DFT results

Task: estimate the r2SCAN with HSE06 band edges result for Al on Ge's site in Ge(SO3)2 (space group P21/c) (remark: further charges may be stable).
Answer: E_ZPL (electron capture, initial charge 0) 2.89 eV, lattice relaxation energy for electron capture by the 0 charge state 1.66 eV, mean energy of the phonons coupled to electron capture by a center of charge 0 95 meV, lower bound on the HR factor for electron capture at charge 0 17.5, classical ΔEb for nonradiative electron capture at charge 0 0.23 eV and luminescence band maximum for radiative capture of an electron by the defect with charge 0 1.23 eV

Q: What does r2SCAN with HSE06 band edges give for Ba on K's site in K2ZrSi3O9 (space group P63/m) (remark: further charges may be stable)?
A: The ZPL energy for hole capture by the 0 charge state is 5.36 eV, the lattice relaxation energy for hole capture by the 0 charge state is 1.25 eV, the average phonon energy ⟨ħω⟩ for hole trapping at a defect of charge 0 is 84 meV, the lower-bound estimate of the Huang–Rhys parameter S for hole trapping in charge state 0 is 14.8, the classical barrier for nonradiative hole capture in charge state 0 is 3.38 eV and the luminescence peak if a centre of charge 0 captures a hole radiatively is 4.11 eV.

Q: What does r2SCAN+rVV10 with HSE06 band edges give for Se vacancy in Zn4Te3Se (space group P-43m)?
A: The ZPL energy for hole capture by the +1 charge state is 1.43 eV, the average phonon energy ⟨ħω⟩ for hole trapping at a defect of charge +1 is 12 meV and the classical barrier for nonradiative hole capture in charge state +1 is 0.07 eV.

Q: What does r2SCAN with HSE06 band edges give for a vanadium dopant on a magnesium site in La3MgAlS7 (space group P63) (remark: further charges may be stable)?
A: The E_ZPL (electron capture, initial charge +1) is 2.03 eV, the lattice relaxation energy for electron capture by the +1 charge state is 0.41 eV, the mean energy of the phonons coupled to electron capture by a center of charge +1 is 32 meV, the lower bound on the HR factor for electron capture at charge +1 is 12.7, the classical ΔEb for nonradiative electron capture at charge +1 is 1.61 eV and the luminescence band maximum for radiative capture of an electron by the defect with charge +1 is 1.62 eV.